Q: What does r2SCAN+rVV10 give for AuPtTe4 [P-3m1]?
A: The minimum directional plasma frequency is 3.40 eV, the free-carrier plasma frequency along the direction where it is highest is 4.53 eV, the ωp (E ∥ a) is 4.53 eV, the plasma frequency along the b axis is 4.53 eV, the ħω_p,c is 3.40 eV and the r.m.s. velocity on the Fermi surface is 5.90 10⁵ m/s.

Task: estimate the DFT (r2SCAN) result for Rh14Sr5B10 [Fmmm].
Answer: minimum directional plasma frequency 2.17 eV, free-carrier plasma frequency along the direction where it is highest 2.79 eV, r.m.s. velocity on the Fermi surface 4.25 10⁵ m/s, ρλ product 37.7 10⁻¹⁶ Ω m², ρ × λ (best axis) 30.0 10⁻¹⁶ Ω m² and ρ0λ along the worst transport axis 49.5 10⁻¹⁶ Ω m²

Q: What does DFT (PBEsol) give for W3O13P2 [P-62m]?
A: The minimum directional plasma frequency is 0.54 eV, the free-carrier plasma frequency along the direction where it is highest is 4.71 eV, the r.m.s. velocity on the Fermi surface is 5.09 10⁵ m/s, the ρλ product is 39.5 10⁻¹⁶ Ω m², the ρ × λ (best axis) is 14.6 10⁻¹⁶ Ω m² and the ρ0λ along the worst transport axis is 259.8 10⁻¹⁶ Ω m².